{"compound": "Ca3Si2N2", "space_group": "P21/m", "method": "r2SCAN", "states at the Fermi level [per eV per atom]": 0.14}
{"compound": "Sr4InSnN2", "space_group": "Amm2", "method": "r²SCAN+rVV10", "bulk modulus [GPa]": 45}
{"compound": "Sc3Ni4Al2", "space_group": "C2/m", "method": "r2SCAN", "nearest neighbours (Ni–Al) [Å]": 2.39, "nearest neighbours (Ni–Ni) [Å]": 2.43, "nearest neighbours (Sc–Ni) [Å]": 2.56}
{"compound": "YbCuGa3", "space_group": "C2/m", "method": "r2SCAN", "permittivity at 633 nm (ε1)": -0.84, "permittivity at 633 nm (ε2)": 22}
{"compound": "CsCoFe2Cl8", "space_group": "P-1", "method": "r²SCAN+U+rVV10", "electrons per atom (filled shells, Cl 3p)": 5.6, "band centre from the Fermi level (filled shells, Cl 3p) [eV]": -3.08}
{"compound": "GaAlO3", "space_group": "R32", "method": "HSE06", "electronic permittivity": 3.43, "refractive index": 1.85, "birefringence": 0.020, "reflectance below the gap": 0.089, "electronic polarisability [Å³ per formula unit]": 4.84}
{"compound": "TiTaCAs", "space_group": "P-3m1", "method": "r2SCAN", "absorption of a small sphere in water (400 to 700 nm) [μm²/μm³]": 13, "absorption of a small sphere in water (700 to 1350 nm) [μm²/μm³]": 5.0}
{"compound": "N-terminated MoN(11−20)/Ag(001) interface", "method": "r²SCAN+rVV10", "work of separation [J/m²]": 1.07, "work of adhesion (at most twice the metal's surface energy) [J/m²]": 1.07, "contact angle [degrees]": 100, "spacing [Å]": 1.55}